Computed values

We ran r²SCAN+U on Ag2FeO4 (Fddd, orthorhombic) and found that its conventional cell volume is 740.9 Å³ and its number of atoms in the cell is 56. We ran DFT (PBEsol) on SrPtCuGa2 (P4/nmm) and found that its conventional cell volume (10 atoms) is 189.8 Å³ and its volume per atom is 18.98 Å³. We ran DFT (PBEsol) on Ta7Ge (I4/mmm, tetragonal) and found that its conventional cell volume (Z = 2) is 277.4 Å³. When Hg2ZnSeTe2 (Imm2, orthorhombic) is calculated with CAM-B3LYP, the conventional cell volume is 373.8 Å³, the number of formula units Z is 2 and the volume per atom is 31.15 Å³.